{"compound": "YAuIn", "space_group": "P-62m", "system": "(10-10) surface, 13.2 Å film", "method": "HSE06", "N(E) within ~0.2 eV of EF [states/eV per atom]": 0.485}
{"compound": "trigonal Zr6N", "space_group": "P-31m", "method": "LDA", "average volume per atom [A^3/atom]": 19.4}
{"compound": "tetragonal Sn2PdIr2MnTi2", "space_group": "P-4m2", "method": "PBEsol", "N(E) within ~0.2 eV of EF [states/eV per atom]": 0.459}
{"compound": "orthorhombic PdCo3Hf8", "space_group": "C222", "method": "r²SCAN", "average volume per atom [A^3/atom]": 18.4}